triclinic V2W4Mo (space group P1)
functional: r2SCAN meta-GGA
G-modulus: 117 GPa
modulus of elasticity: 309 GPa
Poisson's ratio σ: 0.31
density ρ: 14.7 g/cm3
bulk modulus (K): 278 GPa
universal elastic anisotropy (A_U): 0.20

trigonal Hf6N2O (space group P-31m)
functional: MACE-MPA-0 (machine-learned potential)
min. optical phonon freq. at Γ (imag. as negative): 86.63 cm^-1

orthorhombic GaAlPAs (space group Pmm2)
functional: DFT-LDA
ε(0): 12.3

rhombohedral Rb2Ag2HgCl6 (space group R-3m)
functional: r²SCAN+rVV10
Rb 4p orbital occupancy per atom: 6.0
band center ε_4p − E_VBM of occupied Rb states: -9.91 eV
Ag 4d orbital occupancy per atom: 9.8
band center ε_4d − E_VBM of occupied Ag states: -2.33 eV
Hg 5d orbital occupancy per atom: 10
band center ε_5d − E_VBM of occupied Hg states: -5.65 eV